Simulation summary

- gold tin selenide AuSn₅Se₄ (I4/mmm, No. 139): r2SCAN+rVV10 density 7.17 g/cm³, energy above competing phases 57 meV/atom, cohesive energy 3.55 eV/atom, states at Fermi level 0.21 per eV per atom
- molybdenum oxide Mo₃O₅ (C2/m, No. 12): r2SCAN+U density 5.99 g/cm³, energy above competing phases 138 meV/atom